According to r²SCAN+rVV10 with the gap of HSE06, with independent particles, ordered In₂Te₃.₅Se₁.₅ [Pm] has a max. principal RI (λ = 1550 nm) of 3.80.